formula; symmetry; method; result
AuBe5-type ZrCu5; -; r²SCAN; "conventional cell volume 317.8 Å³; number of atoms in the cell 24"
zinc-blende TaC; -; SevenNet-0 (machine-learned potential); "cell volume V 112.9 Å³; number of atoms in the cell 8"
NiAs2; C2/c; LAK; "unit cell volume 228.3 Å³; number of atoms in the cell 12"
ZrWAg; P4/nmm; r²SCAN; "unit cell volume 112.4 Å³; number of atoms in the cell 6; volume per atom 18.73 Å³"
ZrS2; P-3m1; HSE06+D3; unit cell volume (3 atoms) 64.14 Å³
Mn3Ge; Pm-3n; PBEsol; "unit-cell volume 89.23 Å³; number of atoms in the cell 8; volume per atom 11.15 Å³"
Y3Co2Zn4; P-6; r2SCAN+rVV10; "unit cell volume 161.4 Å³; number of atoms in the cell 9"
V3PdPt4; Pmmm; r²SCAN; "unit-cell volume 116.2 Å³; number of atoms in the cell 8; volume per atom 14.52 Å³"
LiCaMg3B3N6; R-3m; PBEsol; "cell volume V (hexagonal axes, Z = 3) 442.4 Å³; volume per atom 10.53 Å³"
Zr3Ir2RhAl3; P-62m; r²SCAN; "unit cell volume (9 atoms) 155.2 Å³; volume per atom 17.25 Å³"
MnP-type RhGe; -; r²SCAN; "conventional cell volume 120.9 Å³; number of atoms in the cell 8"
V2S; P4/nmm; r2SCAN+D3(BJ); "conventional cell volume 83.19 Å³; number of atoms in the cell 6"
Mo2AsP; Imm2; r²SCAN; "unit cell volume 122.6 Å³; number of formula units Z 2"
La2Rh3Ge; R-3m; r²SCAN; "unit cell volume (hexagonal axes, Z = 3) 341.6 Å³; volume per atom 18.98 Å³"
AgAlCl4; I-42m; r2SCAN+rVV10; volume of the unit cell (Z = 2) 303.7 Å³
C6H11NSe5; P1; r2SCAN+D3(BJ); "volume of the unit cell 292.7 Å³; number of atoms in the cell 23; volume per atom 12.73 Å³"
MnFePd3Ni3; Pmmm; PBEsol; "unit cell volume 100.3 Å³; number of formula units Z 1; volume per atom 12.53 Å³"
Y2Ni5Si3; Ibam; r²SCAN; cell volume V (40 atoms) 584.8 Å³
Pt2RhS4; Imma; r²SCAN; "unit cell volume 490.3 Å³; number of formula units Z 4"
Zn3SeTe2; Imm2; Stillinger-Weber (force field); unit cell volume (12 atoms) 317.3 Å³
SnSi6C3Ge4; Imm2; PBEsol; cell volume V (Z = 2) 465.3 Å³
Ca2Ni6SnC; R-3m; r²SCAN; unit-cell volume (hexagonal axes, 30 atoms) 450.0 Å³
Al2GaN3; Immm; r²SCAN; "unit cell volume 103.5 Å³; number of atoms in the cell 12"
BaZrIrAl; F-43m; LDA; "cell volume V 315.9 Å³; number of formula units Z 4; volume per atom 19.75 Å³"